First-principles data

MnRuPdSn (No. 119) by r²SCAN → shortest Mn–Pd distance 2.73 Å, shortest Mn–Ru distance 2.73 Å, shortest Ru–Sn distance 2.73 Å
CaY2Si2S8 (No. 9) by r²SCAN → shortest Si–S distance 2.10 Å, shortest Y–S distance 2.71 Å, shortest Ca–S distance 2.80 Å
C30H24N4 (No. 2) by r²SCAN+rVV10 → shortest C–H distance 1.08 Å, shortest C–N distance 1.33 Å, dNN(C–C) 1.38 Å
KLiPuCl6 (No. 163) by r²SCAN+rVV10 → shortest Li–Cl distance 2.56 Å, shortest Pu–Cl distance 2.60 Å, shortest K–Cl distance 3.08 Å
NaTi2Cl6 (No. 12) by r²SCAN+U → shortest Ti–Cl distance 2.46 Å, shortest Na–Cl distance 2.79 Å
Sc8P3Te3Se (No. 166) by r²SCAN → shortest Sc–P distance 2.60 Å, shortest Sc–Se distance 2.74 Å, shortest Sc–Te distance 2.95 Å
CdSbAsO6 (No. 163) by r²SCAN → shortest As–O distance 1.84 Å, shortest Sb–O distance 1.99 Å, shortest Cd–O distance 2.33 Å
TaNi6Cu (No. 187) by r²SCAN → dNN(Ni–Ni) 2.45 Å, shortest Ni–Cu distance 2.50 Å, shortest Ta–Ni distance 2.54 Å
Sr8MgIn2 (No. 71) by r²SCAN → dNN(Sr–Sr) 3.46 Å, shortest Sr–In distance 3.59 Å, shortest Sr–Mg distance 3.68 Å
K3PaGe2O8 (No. 164) by r²SCAN → shortest Ge–O distance 1.67 Å, shortest Pa–O distance 2.17 Å, shortest K–O distance 2.45 Å
V2FeRh (No. 123) by r²SCAN → shortest V–Fe distance 2.52 Å, shortest V–Rh distance 2.64 Å
KNaPtF6 (No. 149) by r²SCAN → shortest Pt–F distance 1.95 Å, shortest Na–F distance 2.29 Å, shortest K–F distance 2.65 Å